Calculated properties

With PET-OMAD-S (machine-learned potential), we obtain for Y2AlSi2 (Immm) (+1% (001) biaxial strain) an elastic strain energy of 2.181 meV atom⁻¹ and an average in-plane stress (tensile positive) of 1.729 GPa. With r2SCAN+D4, we obtain for Ga4BAs5 (R3m) (+0.5% uniaxial deformation along [11-20]) an elastic strain energy of 0.208 meV atom⁻¹ and a stress along the uniaxial loading direction (positive for tension) of 0.638 GPa. With rVV10, we obtain for SrIn2I4 (C2/m) (-1.6% (010) biaxial strain) an elastic strain energy of 1.510 meV atom⁻¹ and an average in-plane stress (tensile positive) of -0.369 GPa. Calculations on Li3BrICl (Cc) ((100) biaxial strain, ε_∥ = +1.5%, ε_⊥ = 0) with DFT (r2SCAN) yield an elastic strain energy of 1.698 meV atom⁻¹ and an average in-plane stress (tensile positive) of 0.678 GPa.